First-principles data

1. tetragonal LaNi<sub>2</sub>GeP [I4mm]: r2SCAN meta-GGA DOS at the Fermi level 0.48 per eV per atom
2. tetragonal MgTiRhZn [P4mm]: r2SCAN meta-GGA DOS at the Fermi level 0.54 per eV per atom
3. orthorhombic Ti<sub>3</sub>TaZn<sub>2</sub> [Pmmm]: r2SCAN meta-GGA DOS at the Fermi level 0.74 per eV per atom
4. tetragonal YMnNiSi<sub>2</sub> [I-4m2]: r2SCAN meta-GGA DOS at the Fermi level 0.42 per eV per atom
5. hexagonal HfZrCS [P6<sub>3</sub>mc]: r2SCAN meta-GGA DOS at the Fermi level 0.16 per eV per atom
6. monoclinic Nb<sub>2</sub>NiRh<sub>2</sub> [C2/m]: r2SCAN meta-GGA DOS at the Fermi level 0.85 per eV per atom
7. cubic NpIn<sub>3</sub> [Pm-3m]: r2SCAN meta-GGA DOS at the Fermi level 0.54 per eV per atom
8. Pt2CdGe [Pmmn]: r2SCAN meta-GGA DOS at the Fermi level 0.28 per eV per atom
9. Cu3AuZn6 [P21/m]: r2SCAN meta-GGA DOS at the Fermi level 0.24 per eV per atom
10. tetragonal Sr<sub>2</sub>Zn<sub>4</sub>In<sub>3</sub>Ga [P-4m2]: r2SCAN meta-GGA DOS at the Fermi level 0.38 per eV per atom
11. tetragonal Hf<sub>2</sub>In<sub>3</sub> [P4/m]: r2SCAN meta-GGA DOS at the Fermi level 0.47 per eV per atom
12. cubic TaCoNiZn [F-43m]: r2SCAN meta-GGA DOS at the Fermi level 0.20 per eV per atom
13. monoclinic MoCrC [P2<sub>1</sub>/c]: r2SCAN meta-GGA DOS at the Fermi level 0.64 per eV per atom
14. tetragonal TiWN<sub>2</sub> [P4/mmm]: r2SCAN meta-GGA DOS at the Fermi level 0.50 per eV per atom
15. SmCu4Ag [F-43m, #216]: r2SCAN meta-GGA DOS at the Fermi level 0.48 per eV per atom
16. monoclinic SrPd<sub>7</sub>Sn<sub>2</sub>P<sub>2</sub> [C2/m]: r2SCAN meta-GGA DOS at the Fermi level 0.39 per eV per atom
17. TbPt2Ge2 [P4/nmm, #129]: r2SCAN meta-GGA DOS at the Fermi level 0.50 per eV per atom
18. orthorhombic NpIr<sub>5</sub>P<sub>2</sub> [Immm]: r2SCAN meta-GGA DOS at the Fermi level 0.28 per eV per atom
19. monoclinic La<sub>2</sub>AuSn<sub>2</sub> [C2/m]: r2SCAN meta-GGA DOS at the Fermi level 0.40 per eV per atom
20. monoclinic Ca<sub>2</sub>Sc<sub>3</sub>Bi<sub>4</sub> [P2<sub>1</sub>/c]: r2SCAN+rVV10 DOS at the Fermi level 0.41 per eV per atom
21. orthorhombic Y<sub>3</sub>In<sub>5</sub> [Cmcm]: r2SCAN meta-GGA DOS at the Fermi level 0.48 per eV per atom
22. tetragonal LaPdAgGe<sub>2</sub> [I-4m2]: r2SCAN meta-GGA DOS at the Fermi level 0.36 per eV per atom
23. orthorhombic Pd<sub>4</sub>Ga [Fdd2]: r2SCAN meta-GGA DOS at the Fermi level 0.46 per eV per atom
24. triclinic Mn<sub>3</sub>OF<sub>5</sub> [P1]: r2SCAN+U DOS at the Fermi level 0.19 per eV per atom
25. NbMnRu2 [P4/mmm]: r2SCAN meta-GGA DOS at the Fermi level 0.36 per eV per atom
26. orthorhombic Y<sub>3</sub>Ni<sub>4</sub>Ge<sub>4</sub> [Immm]: r2SCAN meta-GGA DOS at the Fermi level 0.53 per eV per atom
27. orthorhombic Zn<sub>2</sub>Ga<sub>8</sub>Sn [Cmmm]: r2SCAN meta-GGA DOS at the Fermi level 0.36 per eV per atom
28. monoclinic Nb<sub>2</sub>V<sub>4</sub>C<sub>3</sub>S<sub>3</sub> [C2/c]: r2SCAN meta-GGA DOS at the Fermi level 0.46 per eV per atom
29. trigonal Ta<sub>10</sub>Ga<sub>6</sub>N [P-31m]: r2SCAN meta-GGA DOS at the Fermi level 0.31 per eV per atom
30. tetragonal MgCoGa<sub>5</sub> [P4/mmm]: r2SCAN meta-GGA DOS at the Fermi level 0.39 per eV per atom
31. orthorhombic K<sub>2</sub>MnS<sub>3</sub> [Cmcm]: r2SCAN+rVV10 DOS at the Fermi level 0.062 per eV per atom
32. tetragonal SrLa<sub>2</sub>AlN [P4/mmm]: r2SCAN+rVV10 DOS at the Fermi level 0.54 per eV per atom